Computed values

Crystal & Symmetry & Functional & Result \\
\hline
Mo4Ta5 & P-3m1 & r²SCAN & PDOS(EF) of tantalum 5d orbitals per eV per atom of Ta 0.61; PDOS(EF) of molybdenum 4d orbitals per eV per atom of Mo 0.72 \\
PtPd4Ca5 & P4/mmm & r²SCAN & PDOS(EF) of calcium 3d orbitals per eV per atom of Ca 0.22; PDOS(EF) of palladium 4d orbitals per eV per atom of Pd 0.12; PDOS(EF) of platinum 5d orbitals per eV per atom of Pt 0.087 \\
MoW5 & Cmmm & r²SCAN & PDOS(EF) of tungsten 5d orbitals per eV per atom of W 0.32; PDOS(EF) of molybdenum 4d orbitals per eV per atom of Mo 0.40 \\
BiSn3Rh4La2 & P-4m2 & r²SCAN & PDOS(EF) of lanthanum 5d orbitals per eV per atom of La 0.73; PDOS(EF) of lanthanum 4f orbitals per eV per atom of La 0.077; PDOS(EF) of rhodium 4d orbitals per eV per atom of Rh 0.58; PDOS(EF) of tin 5s orbitals per eV per atom of Sn 0.049; PDOS(EF) of tin 5p orbitals per eV per atom of Sn 0.43; PDOS(EF) of bismuth 6s orbitals per eV per atom of Bi 0.060 \\
Ti2GeSi & Amm2 & r²SCAN & PDOS(EF) of titanium 3d orbitals per eV per atom of Ti 0.53; PDOS(EF) of germanium 4s orbitals per eV per atom of Ge 0.004; PDOS(EF) of germanium 4p orbitals per eV per atom of Ge 0.046; PDOS(EF) of silicon 3p orbitals per eV per atom of Si 0.057 \\
Rh4La3CaO12 & Pm & r²SCAN & PDOS(EF) of calcium 3d orbitals per eV per atom of Ca 0.034; PDOS(EF) of lanthanum 5d orbitals per eV per atom of La 0.047; PDOS(EF) of lanthanum 4f orbitals per eV per atom of La 0.017; PDOS(EF) of rhodium 4d orbitals per eV per atom of Rh 1.02; PDOS(EF) of oxygen 2p orbitals per eV per atom of O 0.22 \\
Rh4InS8 & F-43m & r²SCAN & PDOS(EF) of indium 5s orbitals per eV per atom of In 0.003; PDOS(EF) of indium 5p orbitals per eV per atom of In 0.009; PDOS(EF) of rhodium 4d orbitals per eV per atom of Rh 1.03; PDOS(EF) of sulfur 3p orbitals per eV per atom of S 0.60 \\
Li2PtAl & F-43m & r²SCAN & PDOS(EF) of platinum 5d orbitals per eV per atom of Pt 0.26; PDOS(EF) of aluminum 3p orbitals per eV per atom of Al 0.72 \\